Crystal; Space group; Theory; Total spin moment per formula unit [μB]
tetragonal Au2 Rh1 Sn1; P4/mmm, tetragonal; r²SCAN; 0.00
Sc4Mg3Hf; P4/mmm; r²SCAN; 0.00